{"compound": "monoclinic samarium erbium sulfide (SmEr3S6)", "space_group": "No. 11", "method": "r2SCAN", "C44 [GPa]": 40.1, "C55 [GPa]": 39.4, "C66 [GPa]": 25.9, "C15 [GPa]": 0.4, "C25 [GPa]": -1.0, "C35 [GPa]": -9.1}
{"compound": "monoclinic NaAsS2", "space_group": "No. 14", "method": "r2SCAN", "C44 [GPa]": 8.0, "C55 [GPa]": 5.5, "C66 [GPa]": 6.8, "C15 [GPa]": -0.5, "C25 [GPa]": -5.9, "C35 [GPa]": -2.8}
{"compound": "triclinic stannic pyrophosphate", "space_group": "No. 2", "method": "r2SCAN", "C24 [GPa]": 6.1, "C25 [GPa]": 0.3, "C26 [GPa]": 15.2, "C34 [GPa]": -6.2, "C35 [GPa]": 9.1, "C36 [GPa]": 7.5}
{"compound": "tetragonal BaMgBi2 intermetallic", "space_group": "No. 139", "method": "r2SCAN+rVV10", "C11 [GPa]": 78.7, "C12 [GPa]": 20.9, "C13 [GPa]": 19.0, "C33 [GPa]": 49.2, "C44 [GPa]": 24.6, "C66 [GPa]": 33.8}
{"compound": "tetragonal Ca2YW2O8(AsO4)", "space_group": "No. 88", "method": "r2SCAN", "C16 [GPa]": -19.0}
{"compound": "tetragonal CuSn4 intermetallic", "space_group": "No. 123", "method": "r2SCAN", "C11 [GPa]": 83.3, "C12 [GPa]": 52.8, "C13 [GPa]": 41.4, "C33 [GPa]": 105, "C44 [GPa]": 5.6, "C66 [GPa]": 30.7}
{"compound": "tetragonal hafnium platinum phosphide (HfPt5P)", "space_group": "No. 123", "method": "r2SCAN", "C11 [GPa]": 304, "C12 [GPa]": 217, "C13 [GPa]": 179, "C33 [GPa]": 349, "C44 [GPa]": 54.4, "C66 [GPa]": 101}
{"compound": "tetragonal Sr2Sc2Sb2S", "space_group": "No. 139", "method": "r2SCAN+rVV10", "C11 [GPa]": 125, "C12 [GPa]": 28.2, "C13 [GPa]": 20.0, "C33 [GPa]": 103, "C44 [GPa]": 19.9, "C66 [GPa]": 17.5}
{"compound": "tetragonal ordered Ba1.5Ca0.5Mg", "space_group": "No. 123", "method": "r2SCAN", "C11 [GPa]": 23.0, "C12 [GPa]": 8.5, "C13 [GPa]": 11.8, "C33 [GPa]": 19.3, "C44 [GPa]": 15.1, "C66 [GPa]": 12.9}
{"compound": "Nb3TeI7", "space_group": "P63mc", "method": "r2SCAN+rVV10", "C11 [GPa]": 88.9, "C12 [GPa]": 23.0, "C13 [GPa]": 7.1, "C33 [GPa]": 34.0, "C44 [GPa]": 8.2}
{"compound": "tetragonal Y5Rh4Zn intermetallic", "space_group": "No. 123", "method": "r2SCAN", "C11 [GPa]": 151, "C12 [GPa]": 93.3, "C13 [GPa]": 67.5, "C33 [GPa]": 157, "C44 [GPa]": 37.8, "C66 [GPa]": 40.4}
{"compound": "Fe5Co3", "space_group": "Cmmm", "method": "r2SCAN", "C11 [GPa]": 317, "C12 [GPa]": 145, "C13 [GPa]": 144, "C22 [GPa]": 382, "C23 [GPa]": 82.5, "C33 [GPa]": 387}
{"compound": "monoclinic BaCr(AsO4)2", "space_group": "No. 12", "method": "r2SCAN+U", "C11 [GPa]": 99.5, "C12 [GPa]": 48.2, "C13 [GPa]": 26.1, "C22 [GPa]": 202, "C23 [GPa]": 51.0, "C33 [GPa]": 109}
{"compound": "monoclinic C4H12N2NiO6S2", "space_group": "No. 14", "method": "r2SCAN+rVV10", "C46 [GPa]": 4.8}
{"compound": "orthorhombic yttrium platinum silicide (Y3Pt2Si2)", "space_group": "No. 63", "method": "r2SCAN", "C11 [GPa]": 207, "C12 [GPa]": 79.9, "C13 [GPa]": 89.8, "C22 [GPa]": 176, "C23 [GPa]": 81.5, "C33 [GPa]": 161}
{"compound": "C11H17NO2", "space_group": "P21", "method": "r2SCAN+rVV10", "C46 [GPa]": -1.3}
{"compound": "cubic cobalt silicide (CoSi64)", "space_group": "No. 215", "method": "r2SCAN", "C11 [GPa]": 161, "C12 [GPa]": 64.7, "C44 [GPa]": 76.5}
{"compound": "Ba5Ga2N4", "space_group": "Cmce", "method": "r2SCAN+rVV10", "C11 [GPa]": 77.9, "C12 [GPa]": 37.9, "C13 [GPa]": 17.3, "C22 [GPa]": 82.2, "C23 [GPa]": 32.9, "C33 [GPa]": 63.6}
{"compound": "tetragonal Sc2HfGa5 intermetallic", "space_group": "No. 107", "method": "r2SCAN", "C11 [GPa]": 139, "C12 [GPa]": 77.9, "C13 [GPa]": 63.6, "C33 [GPa]": 174, "C44 [GPa]": 29.3, "C66 [GPa]": 53.3}
{"compound": "orthorhombic Mg5AuGa2 intermetallic", "space_group": "No. 55", "method": "r2SCAN", "C11 [GPa]": 86.9, "C12 [GPa]": 35.6, "C13 [GPa]": 29.8, "C22 [GPa]": 81.6, "C23 [GPa]": 45.3, "C33 [GPa]": 103}
{"compound": "La2ScIn2", "space_group": "C2/m", "method": "r2SCAN", "C46 [GPa]": -2.6}
{"compound": "monoclinic zirconium(IV) telluride", "space_group": "No. 12", "method": "r2SCAN+rVV10", "C11 [GPa]": 77.9, "C12 [GPa]": 40.4, "C13 [GPa]": 39.7, "C22 [GPa]": 129, "C23 [GPa]": 51.4, "C33 [GPa]": 140}
{"compound": "tetragonal Y5PdAu4 intermetallic", "space_group": "No. 123", "method": "r2SCAN", "C11 [GPa]": 141, "C12 [GPa]": 70.5, "C13 [GPa]": 74.2, "C33 [GPa]": 138, "C44 [GPa]": 32.2, "C66 [GPa]": 34.7}
{"compound": "rhombohedral gadolinium yttrium oxide (GdYO2)", "space_group": "No. 166", "method": "r2SCAN", "C11 [GPa]": 169, "C12 [GPa]": 60.2, "C13 [GPa]": 75.3, "C33 [GPa]": 261, "C44 [GPa]": 41.6, "C14 [GPa]": -8.0}
{"compound": "V2Co3Ga3", "space_group": "Immm", "method": "r2SCAN", "C44 [GPa]": 84.6, "C55 [GPa]": 131, "C66 [GPa]": 100}
{"compound": "triclinic calcium silver zinc fluoride (CaAg2ZnF8)", "space_group": "No. 2", "method": "r2SCAN", "C45 [GPa]": 7.3, "C46 [GPa]": -4.5, "C56 [GPa]": -6.6}
{"compound": "NaFe3V3O12", "space_group": "P1", "method": "r2SCAN+U", "C24 [GPa]": 2.3, "C25 [GPa]": 1.6, "C26 [GPa]": 0.3, "C34 [GPa]": 2.6, "C35 [GPa]": 2.7, "C36 [GPa]": -1.0}
{"compound": "monoclinic strontium iron gold oxide (Sr2FeAuO6)", "space_group": "No. 12", "method": "r2SCAN+U", "C44 [GPa]": 5.3, "C55 [GPa]": 70.8, "C66 [GPa]": 11.4, "C15 [GPa]": 5.4, "C25 [GPa]": -3.9, "C35 [GPa]": -13.4}
{"compound": "trigonal rubidium scandium plutonium bromide (RbScPuBr6)", "space_group": "No. 163", "method": "r2SCAN+rVV10", "C11 [GPa]": 29.3, "C12 [GPa]": 17.6, "C13 [GPa]": 12.1, "C33 [GPa]": 10.8, "C44 [GPa]": 7.8, "C15 [GPa]": 3.9}
{"compound": "triclinic AsTeS2", "space_group": "No. 1", "method": "r2SCAN+rVV10", "C11 [GPa]": 13.6, "C12 [GPa]": 1.6, "C13 [GPa]": 1.2, "C22 [GPa]": 31.8, "C23 [GPa]": 2.7, "C33 [GPa]": 26.7}
{"compound": "BaAgAuGeSe4", "space_group": "C2", "method": "r2SCAN+rVV10 and r2SCAN", "C11 [GPa]": 75.2, "C12 [GPa]": 26.1, "C13 [GPa]": 32.3, "C22 [GPa]": 45.1, "C23 [GPa]": 25.2, "C33 [GPa]": 66.5}
{"compound": "monoclinic Ca8ZnGa2 intermetallic", "space_group": "No. 12", "method": "r2SCAN", "C46 [GPa]": -0.2}